Q: What does LDA give for chalcopyrite SnMgAs2?
A: The unit cell volume is 426.7 Å³, the number of formula units Z is 4 and the volume per atom is 26.67 Å³.

Task: estimate the PBEsol result for Ba3HfZr2P6 in C2/m.
Answer: cell volume (24 atoms) 569.8 Å³